When vanadium monosulfide [Pnma] is calculated with HSE, the unit-cell volume is 106.7 Å³, the number of atoms in the cell is 8 and the volume per atom is 13.34 Å³.

When rutile osmium dioxide is calculated with r²SCAN, the conventional cell volume (Z = 2) is 63.69 Å³ and the volume per atom is 10.62 Å³.